Calculated properties

| Formula | Symmetry | Case | Theory | Result |
|---|---|---|---|---|
| rubidium bismuth copper sulfide Rb3Bi5Cu2S10 | Pnnm | - | r2SCAN+rVV10 | E above hull 1 meV/atom; atomization energy per atom 3.43 eV/atom; density 5.56 g/cm³; ΔHf (incl. SOC) -0.633 eV/atom |
| TeSe | P1 | nitrogen incorporated on the selenium sublattice, Wyckoff site 1a, (x, y, z) = (0.73, 0.77, 0.84), atomic chemical potentials minimizing the defect formation energy | r2SCAN+rVV10 with HSE06 band edges | formation energy E_f of the defect with charge +3 for a Fermi level at the top of the valence band 3.58 eV; formation energy E_f of the defect with charge +1 for a Fermi level at the top of the valence band 3.56 eV; formation energy E_f of the defect with charge 0 for a Fermi level at the top of the valence band 3.60 eV; formation energy E_f of the defect with charge -1 for a Fermi level at the top of the valence band 3.90 eV |
| titanium indium antimonide Ti8InSb2 | C2/m | - | r²SCAN | worst-axis resistivity scaling figure of merit ρ0 × λ 63.5 ×10⁻¹⁶ Ω m² |
| indium aluminum oxide In3AlO6 | R-3 | magnesium incorporated on the indium sublattice | r2SCAN with HSE06 band edges | E(0/−) - E_VBM 1.10 eV; E_CBM - E(0/−) 2.24 eV |
| COSe | R3m | - | TASK | directional harmonic mean hole mass ⟨1/mh*⟩⁻¹ 3.404 m_e |
| manganese zinc molybdenum oxide MnZnMo2O8 | P-1 | superlattice with 2/2 periodicity | r²SCAN | average volume per atom 11.1 Å³ per atom |
| bismuth gallium oxide BiGa2O4 | I4_1/amd | - | r²SCAN | minimum ħω_p over polarizations 0.24 eV; ωp,mid/ωp,max (principal values) 1; solar absorptance of a flat surface 55 %; visible light transmission (VLT) at 10 nm film thickness 96 %; Q_LSP (−ε′/ε″) at 633 nm 0.00; reflectance at 633 nm 47 % |
| Cs2YInI6 | Fm-3m | - | HSE | theoretical bandgap 2.94 eV |
| CsKLi4Se2S | C2/m | - | HSE | formation energy -1.32 eV/atom |
| Tl3WI2Br6 | P-1 | - | r2SCAN+U+rVV10 | theoretical bandgap 0.21 eV |
| potassium yttrium plutonium selenide K4Y3PuSe8 | R-3m | - | r2SCAN+rVV10 | absolute difference between majority- and minority-spin VBM energies 0.95 eV; CBM offset between the two spin channels 0.55 eV |
| AlSiTe3 | P-31m | - | r2SCAN+rVV10 | shear modulus G 18.2 GPa; Young's modulus 45.3 GPa; negative ratio of transverse to axial strain 0.25; density 4.99 g/cm³; modulus of hydrostatic compression 23.4 GPa; universal anisotropy index A^U 4.5 |
| Nb2IrPd | P4/mmm | - | r²SCAN | ε2^inter(0.5 eV) 28; ε2^inter(0.75 eV) 30; ε2^inter(1 eV) 30; ε2^inter(1.25 eV) 42; ε2^inter(1.5 eV) 38; ε2^inter(2 eV) 28 |
| intermetallic Ag4Au4Al | Cm | +2% (001) biaxial strain, out-of-plane dimension fixed | HSE | theoretical bandgap 0.00 eV |
| intermetallic Ni5Au | P4/mmm | - | EAM (force field) | arithmetic mean of the Voigt and Reuss shear moduli 54.85 GPa; E_Hill 146.8 GPa; elastic tensor component C11 244.9 GPa; elastic tensor component C12 87.52 GPa; elastic tensor component C13 131.6 GPa; elastic tensor component C33 172.2 GPa |
| calcium copper germanide Ca2Cu3Ge | P6_3/mmc | - | r²SCAN | ε2^inter(0.5 eV) 33; ε2^inter(0.75 eV) 30; ε2^inter(1 eV) 53; ε2^inter(1.25 eV) 25; ε2^inter(1.5 eV) 26; ε2^inter(2 eV) 14 |